## Be3Ni2Si (R3m)
DFT-r2SCAN results
net magnetic moment per formula unit: 0.00 μB

## Cu4MgSc (F-43m)
DFT-PBE results
net magnetic moment per formula unit: 0.00 μB

## In3Ho (Pm-3m)
BEEF-vdW results
remark: other calculations of this phase find no net moment
net magnetic moment per formula unit: 3.61 μB

## OsNbO4 (P21/c)
DFT-r2SCAN results
net magnetic moment per formula unit: 0.00 μB